DFT results

We ran r2SCAN with HSE06 band edges on an oxygen vacancy (V_O) in TiBi12O20 [I23] (Wyckoff position 8c at (0.4, 0.4, 0.4), growth conditions giving the defect its lowest formation energy) (remark: further charges may be stable) and found that its defect formation energy at mid-gap is 0.25 eV.

We ran r2SCAN with HSE06 band edges on a beryllium self-interstitial (Be_i) in BeCd3S4 [I-42m] (at the chemical potential limit most favorable to the defect) (remark: further charges may be stable) and found that its defect formation energy at mid-gap is 0.96 eV.

When C on P's site in MgSiAsP [Cc] (in the growth that favours it most) is calculated with r2SCAN with HSE06 band edges, the defect formation energy at mid-gap is 2.10 eV.

We ran r2SCAN with HSE06 band edges on zirconium on the praseodymium site (Zr_Pr) in orthorhombic perovskite InPrO3 (at the chemical potential limit most favorable to the defect) and found that its defect formation energy at mid-gap is 0.62 eV.

We ran r2SCAN with HSE06 band edges on barium on the rubidium site (Ba_Rb) in Zn2NaRbP2 [P-3m1] (at the chemical potential limit most favorable to the defect) (remark: further charges may be stable) and found that its defect formation energy at mid-gap is 0.51 eV.

We ran r2SCAN with HSE06 band edges on P on As's site in Ti2Ru3As2 [R3m] (site 3a at 0 0 0.25, in the growth that favours it most) and found that its defect formation energy at mid-gap is 0.42 eV.

When lanthanum on the strontium site (La_Sr) in Sr4Se3S [R-3m] (Wyckoff position 6c at (0, 0, 0.38), growth conditions giving the defect its lowest formation energy) is calculated with r2SCAN+rVV10 with HSE06 band edges (remark: further charges may be stable), the defect formation energy at mid-gap is -0.73 eV.

When cobalt on the zinc site (Co_Zn) in Ga2Zn3CdAg2S8 [P1] (Wyckoff 1a (0.99, 0.5, 0.76), at the chemical potential limit that most favors the defect) is calculated with r2SCAN with HSE06 band edges, the defect formation energy at mid-gap is -0.01 eV.